Calculated properties

| crystal | symmetry | functional | result |
|---|---|---|---|
| trigonal Ge3C | P3m1 | AM05 | unit cell volume (8 atoms) 138.0 Å³ |
| PdNiGe2 | P21/m | DFT (r2SCAN) | unit cell volume 118.0 Å³; number of atoms in the cell 8; volume per atom 14.75 Å³ |